formula	symmetry	system	method	remark	result
AgSnO(AsO₄)	#15	at 300 K	r2SCAN meta-GGA	-	frequency at 50% cumulative lattice thermal conductivity for 100 nm grains 74 cm-1; frequency at 90% cumulative lattice thermal conductivity for 100 nm grains 284 cm-1
La₅Sn₂O₁₂	#12	-	r2SCAN meta-GGA	-	resistivity × MFP, worst axis 128 ×10⁻¹⁶ Ω m²; degree of spin polarization of the current -100 %
VNiPd	#12	-	r2SCAN meta-GGA	-	magnetization M 0.00 μB per atom
K₂Na₃TlBr₆	#12	-	r2SCAN+rVV10	-	average electron effective mass 0.92 m_0
SnPb₂ZnSeTe₃	#6	-	TASK	-	harmonic mean of the directional hole effective masses 0.227 m_0
BaRh₂Bi₂	#11	-	r2SCAN+rVV10	-	mean Bader atomic volume of barium 25.8 Å^3; mean Bader atomic volume of rhodium 22.6 Å^3; mean Bader atomic volume of bismuth 26.2 Å^3
CoNb₃S₆	#182	-	r2SCAN meta-GGA	-	electric field gradient Vzz at Co 4.93 ×10²¹ V/m²; asymmetry parameter of the electric field gradient at Co 0.05; Co quadrupolar coupling magnitude 50.0 MHz; highest zero-field quadrupole resonance frequency of the Co nuclei 10.7 MHz; electric field gradient Vzz at S 3.34 ×10²¹ V/m²; asymmetry parameter of the electric field gradient at S 0.46
C₁₆H₆N₄O₄	#4	-	HSE06 hybrid DFT	-	calculated Eg^dir 2.09 eV; calculated band-gap energy (incl. SOC) 1.94 eV
CsCo₂AsBr₈	#148	-	r2SCAN+U+rVV10	-	electric field gradient Vzz at Cs 5.11 ×10²¹ V/m²; asymmetry parameter of the electric field gradient at Cs 0.00; Cs quadrupolar coupling magnitude 0.424 MHz; highest zero-field quadrupole resonance frequency of the Cs nuclei 0.091 MHz; electric field gradient Vzz at Co 1.01 ×10²¹ V/m²; asymmetry parameter of the electric field gradient at Co 0.00
Ru₂Si/GaAs(110) Schottky contact	-	-	r2SCAN with HSE06 band edges	this method failed a lab check: a barrier's change between two contacts on one III–V crystal; this method failed a lab check: a barrier's change between two nitrides or other such compounds on Si or Ge	Schottky barrier height for electrons 0.54 eV; Schottky barrier height for holes 0.68 eV
Ba₈RhAs₃I₄	#166	-	r2SCAN+rVV10	-	avg. Bader charge (Ba) 1.31 e; avg. Bader charge (Rh) -1.62 e; avg. Bader charge (As) -1.85 e; avg. Bader charge (I) -0.82 e
La₃Ru₂Zn	#123	-	r2SCAN meta-GGA	-	abs. cross section per particle volume (small sphere in water, 400–700 nm) 13 μm²/μm³; abs. cross section per particle volume (small sphere in water, 700–1350 nm) 4.7 μm²/μm³
Na₄IrS₄	#12	-	HSE06 hybrid DFT	not the ground state	calculated electronic band gap 0.00 eV
RbNaReH9	Pnma	-	r2SCAN meta-GGA	-	electric field gradient Vzz at Rb 2.02 ×10²¹ V/m²; asymmetry parameter of the electric field gradient at Rb 0.51; Rb quadrupolar coupling magnitude 6.53 MHz; highest zero-field quadrupole resonance frequency of the Rb nuclei 3.40 MHz; electric field gradient Vzz at Na -0.142 ×10²¹ V/m²; asymmetry parameter of the electric field gradient at Na 0.77
Ta₅AuS	#216	-	r2SCAN meta-GGA	-	modulus of elasticity in shear 81.8 GPa; E 216 GPa; transverse contraction ratio 0.32; density ρ 15.2 g/cm³; modulus of hydrostatic compression 199 GPa; universal anisotropy 0.04
MgPd	#123	-	r2SCAN meta-GGA	-	free-carrier plasma frequency 7.54 eV; r.m.s. Fermi speed 10.2 ×10⁵ m/s; product of electrical resistivity ρ and carrier mean free path λ 9.44 ×10⁻¹⁶ Ω m²; smallest intraband plasma frequency 6.20 eV; largest principal plasma frequency 8.13 eV; resistivity × MFP along the best axis 8.16 ×10⁻¹⁶ Ω m²